Computed values

Crystal & Symmetry & System & Theory & Remark & Result \\
\hline
Rb2SbCl3F2 & #2 & - & r2SCAN+rVV10 & - & elastic constant (C11) 30.1 GPa; elastic constant (C12) 15.0 GPa; elastic constant (C13) 16.6 GPa; elastic constant (C22) 29.3 GPa; elastic constant (C23) 16.9 GPa; elastic constant (C33) 37.4 GPa \\
In2Ca3O6 & #139 & - & LDA & doubtful: it includes the strain energy of another functional's geometry & energy of formation -2.49 eV/atom \\
CuRhSr3 & #11 & - & r²SCAN & - & resistivity times mean free path along worst axis 49.9 ×10⁻¹⁶ Ω m² \\
Be2Na6O5 & #136 & - & r²SCAN & - & nearest neighbours (Be–O) 1.54 Å; nearest neighbours (Na–O) 2.25 Å \\
AlInCaF6 & #149 & lanthanum substitutional on calcium, 1 out of 6 & PBEsol & - & net spin moment of the cell 1 μB; largest spin moment on one atom 0.084 μB \\
SnIn2ZnO6 & #146 & hole carriers & r2SCAN + spin-orbit coupling & - & highest power factor over relaxation time (300 K) 22 ×10¹⁰ W/(m K² s); highest power factor over relaxation time (600 K) 30 ×10¹⁰ W/(m K² s); highest power factor over relaxation time (900 K) 32 ×10¹⁰ W/(m K² s) \\
SiC & #156 & vacancy on the silicon sublattice, 1b site (1/3, 2/3, 0.2), under the growth conditions most favorable for the defect & r2SCAN with HSE06 band edges & - & formation energy with Fermi level at valence band top (charge +2) 3.21 eV; formation energy with Fermi level at valence band top (charge +1) 4.58 eV; formation energy with Fermi level at valence band top (charge -1) 8.31 eV; formation energy with Fermi level at valence band top (charge -2) 10.83 eV; formation energy with Fermi level at valence band top (charge -3) 13.79 eV \\
Al3Co8C & #89 & - & PBEsol & - & lowest optical phonon at the zone centre (negative if imaginary) 58.28 cm⁻¹ \\